Computed values

compound	symmetry	functional	result
TaTi<sub>2</sub>Sr<sub>3</sub>O<sub>9</sub>	No. 164	r²SCAN+U	d<sub>NN</sub>(Ti–O) 1.95 Å; d<sub>NN</sub>(Ta–O) 1.98 Å; d<sub>NN</sub>(Sr–O) 2.77 Å
PaCs<sub>2</sub>S<sub>3</sub>	No. 63	r²SCAN+rVV10	d<sub>NN</sub>(Pa–S) 2.52 Å; d<sub>NN</sub>(Cs–S) 3.46 Å